Simulation summary

RaAs3 [#12] by r2SCAN+rVV10 → interband absorption edge 0.62 eV, solar absorptance αs (opaque) 64 %, luminous transmittance of a 10 nm thick film 37 %, width of the hyperbolic frequency range 0.00 eV, mean imaginary part of the interband dielectric function from 800 to 2500 nm 2.9
AuScSnTe3 [#63] by r2SCAN+rVV10 → interband absorption edge 0.56 eV, solar absorptance αs (opaque) 53 %, luminous transmittance of a 10 nm thick film 18 %, width of the hyperbolic frequency range 0.00 eV, mean imaginary part of the interband dielectric function from 800 to 2500 nm 5.3
La2YAs3 [P-3m1] by r2SCAN+rVV10 → interband absorption edge 0.42 eV, solar absorptance αs (opaque) 64 %, luminous transmittance of a 10 nm thick film 44 %, width of the hyperbolic frequency range 0.00 eV, mean imaginary part of the interband dielectric function from 800 to 2500 nm 9.0
PdSi3As2 [P1] by r2SCAN → interband absorption edge 0.44 eV, solar absorptance αs (opaque) 50 %, luminous transmittance of a 10 nm thick film 18 %, width of the hyperbolic frequency range 0.00 eV, mean imaginary part of the interband dielectric function from 800 to 2500 nm 12